{"compound": "CsIrSe2", "space_group": "P-3m1", "method": "DFT (r2SCAN)", "wavenumber of the lowest-lying optical phonon at the Brillouin zone centre (negative if imaginary) [cm-1]": 53.70, "one-third of the trace of the high-frequency dielectric tensor": 8.974, "mean long-wavelength refractive index": 2.996}
{"compound": "Cu2Au6Ge", "space_group": "C2/m", "method": "DFT (r2SCAN)", "interband part of Im ε(ω) at a photon energy of 0.5 eV": 148, "interband part of Im ε(ω) at a photon energy of 0.75 eV": 92, "interband part of Im ε(ω) at a photon energy of 1 eV": 44, "interband part of Im ε(ω) at a photon energy of 1.25 eV": 26, "interband part of Im ε(ω) at a photon energy of 1.5 eV": 17, "interband part of Im ε(ω) at a photon energy of 2 eV": 11}
{"compound": "Fm-3m NbN (100)/P-42_1m AgYTe2 (001) interface", "method": "r2SCAN+rVV10", "shortest interfacial contact distance [Å]": 2.37, "interface dipole Δ [eV]": -1.23}
{"compound": "triclinic Tl2Sb2O(PO4)2", "space_group": "P1", "method": "DFT (r2SCAN)", "net spin moment [μB/atom]": 0.0}
{"compound": "orthorhombic Sr4CoRuO8", "space_group": "Cmmm", "method": "r2SCAN+U", "hole eff. mass (c direction) [m_0]": 1.6, "hole effective mass along [100] [m_0]": 1.7}
{"compound": "orthorhombic InYO2", "space_group": "Pmmm", "method": "SevenNet-0 (machine-learned potential)", "V/N [Å³/atom]": 15}
{"compound": "a-AlSiGeLaOx (Al:Si:Ge:La = 45:25:19:11)", "method": "r2SCAN+rVV10", "remark": "a learned potential made the glass", "density [g/cc]": 3.606, "Young modulus [GPa]": 92.810, "average coordination number of the cations": 4.716, "average bond distance [Å]": 1.899, "formation energy relative to the pure elements [eV/atom]": -2.901}
{"compound": "tetragonal EuIr2Si2", "space_group": "I4/mmm", "method": "DFT (r2SCAN)", "elastic stiffness constant C11 [GPa]": 304, "elastic stiffness constant C12 [GPa]": 116, "elastic stiffness constant C13 [GPa]": 71.7, "elastic stiffness constant C33 [GPa]": 207, "elastic stiffness constant C44 [GPa]": 105, "elastic stiffness constant C66 [GPa]": 144}